First-principles data

| formula | space group | method | result |
|---|---|---|---|
| PbLaBi3Nb2O11Te | P21 | DFT (r2SCAN) | cell volume V 592.8 Å³; number of formula units Z 2 |
| K2GeSe3 | P-1, #2 | r2SCAN+rVV10 | unit cell volume (Z = 2) 368.6 Å³ |
| C13H10F3N3O2 | P-1, #2 | r2SCAN+rVV10 | cell volume (62 atoms) 592.7 Å³ |
| MgZrIrIn | F-43m | CAM-B3LYP | cell volume V 283.8 Å³; number of atoms in the cell 16 |
| In17CrMo3O36 | P1, #1 | DFT (r2SCAN) | unit-cell volume (Z = 1) 694.8 Å³ |
| ZrTiH4 | C2/m | DFT-PBE | unit cell volume 99.04 Å³; number of formula units Z 2; volume per atom 8.253 Å³ |
| silver chromium diselenide | R3m, #160 | DFT-PBE | volume of the unit cell (hexagonal axes) 257.4 Å³; number of atoms in the cell 12; volume per atom 21.45 Å³ |
| CrMoO6 | P4/mmm | DFT-PBEsol | unit cell volume (8 atoms) 101.1 Å³ |